Calculated properties

r2SCAN run on hexagonal La(SH)3 (P63/m, #176) finished: √⟨u²⟩ per Cartesian component for La at 298 K = 0.105 Å, √⟨u²⟩ per Cartesian component for H at 298 K = 0.232 Å, √⟨u²⟩ per Cartesian component for S at 298 K = 0.122 Å
r2SCAN run on tetragonal Cu2Te2O5Br2 (P-4, #81) finished: √⟨u²⟩ per Cartesian component for Cu at 298 K = 0.110 Å, √⟨u²⟩ per Cartesian component for Te at 298 K = 0.101 Å, √⟨u²⟩ per Cartesian component for Br at 298 K = 0.156 Å, √⟨u²⟩ per Cartesian component for O at 298 K = 0.120 Å
r2SCAN run on cubic TcBe22 (Fd-3m, #227) finished: √⟨u²⟩ per Cartesian component for Tc at 298 K = 0.047 Å, √⟨u²⟩ per Cartesian component for Be at 298 K = 0.077 Å
r2SCAN+U run on rhombohedral Co2FeSnO6 (R3, #146) finished: √⟨u²⟩ per Cartesian component for Co at 298 K = 0.060 Å, √⟨u²⟩ per Cartesian component for Fe at 298 K = 0.062 Å, √⟨u²⟩ per Cartesian component for Sn at 298 K = 0.055 Å, √⟨u²⟩ per Cartesian component for O at 298 K = 0.068 Å
r2SCAN run on orthorhombic Ca(HF2)2 (Fddd, #70) finished: √⟨u²⟩ per Cartesian component for Ca at 298 K = 0.098 Å, √⟨u²⟩ per Cartesian component for H at 298 K = 0.154 Å, √⟨u²⟩ per Cartesian component for F at 298 K = 0.131 Å
r2SCAN run on tetragonal Fe2Co3 (I4/mmm, #139) finished: √⟨u²⟩ per Cartesian component for Fe at 298 K = 0.059 Å, √⟨u²⟩ per Cartesian component for Co at 298 K = 0.059 Å
r2SCAN run on tetragonal ThNCl (P4/nmm, #129) finished: √⟨u²⟩ per Cartesian component for Th at 298 K = 0.066 Å, √⟨u²⟩ per Cartesian component for N at 298 K = 0.076 Å, √⟨u²⟩ per Cartesian component for Cl at 298 K = 0.112 Å
r2SCAN run on dmitryivanovite (CaAl2O4) finished: √⟨u²⟩ per Cartesian component for Ca at 298 K = 0.093 Å, √⟨u²⟩ per Cartesian component for Al at 298 K = 0.071 Å, √⟨u²⟩ per Cartesian component for O at 298 K = 0.092 Å
r2SCAN+U run on triclinic SnV3O8 (P1, #1) finished: √⟨u²⟩ per Cartesian component for Sn at 298 K = 0.056 Å, √⟨u²⟩ per Cartesian component for V at 298 K = 0.058 Å, √⟨u²⟩ per Cartesian component for O at 298 K = 0.070 Å
r2SCAN+rVV10 run on BaGdCl5 (C2/c) finished: √⟨u²⟩ per Cartesian component for Ba at 298 K = 0.124 Å, √⟨u²⟩ per Cartesian component for Gd at 298 K = 0.099 Å, √⟨u²⟩ per Cartesian component for Cl at 298 K = 0.123 Å
r2SCAN run on cubic perovskite RbMgF3 finished: √⟨u²⟩ per Cartesian component for Rb at 298 K = 0.091 Å, √⟨u²⟩ per Cartesian component for Mg at 298 K = 0.076 Å, √⟨u²⟩ per Cartesian component for F at 298 K = 0.094 Å
r2SCAN run on orthorhombic Mg2AlO2(BO3) (Pbam, #55) finished: √⟨u²⟩ per Cartesian component for Mg at 298 K = 0.065 Å, √⟨u²⟩ per Cartesian component for Al at 298 K = 0.060 Å, √⟨u²⟩ per Cartesian component for B at 298 K = 0.061 Å, √⟨u²⟩ per Cartesian component for O at 298 K = 0.064 Å
r2SCAN run on orthorhombic PtGeSe (Pca21, #29) finished: √⟨u²⟩ per Cartesian component for Pt at 298 K = 0.058 Å, √⟨u²⟩ per Cartesian component for Ge at 298 K = 0.066 Å, √⟨u²⟩ per Cartesian component for Se at 298 K = 0.064 Å
r2SCAN run on monoclinic Cd2(SO4)(OH)2 (C2/c, #15) finished: √⟨u²⟩ per Cartesian component for Cd at 298 K = 0.104 Å, √⟨u²⟩ per Cartesian component for H at 298 K = 0.170 Å, √⟨u²⟩ per Cartesian component for S at 298 K = 0.098 Å, √⟨u²⟩ per Cartesian component for O at 298 K = 0.125 Å
r2SCAN+rVV10 run on cubic SrCaAgBi (F-43m, #216) finished: √⟨u²⟩ per Cartesian component for Sr at 298 K = 0.120 Å, √⟨u²⟩ per Cartesian component for Ca at 298 K = 0.124 Å, √⟨u²⟩ per Cartesian component for Ag at 298 K = 0.172 Å, √⟨u²⟩ per Cartesian component for Bi at 298 K = 0.115 Å
r2SCAN run on K2VO2(PO4) (P21/c) finished: √⟨u²⟩ per Cartesian component for K at 298 K = 0.165 Å, √⟨u²⟩ per Cartesian component for V at 298 K = 0.119 Å, √⟨u²⟩ per Cartesian component for P at 298 K = 0.115 Å, √⟨u²⟩ per Cartesian component for O at 298 K = 0.149 Å